Simulation summary

Na2CuPS4 (I-4, #82) by DD-RSH-CAM -> calculated band gap 4.3 eV
ScCa2TaO6 (Fm-3m, #225) by DD-r2SCANH -> calculated band gap 5.5 eV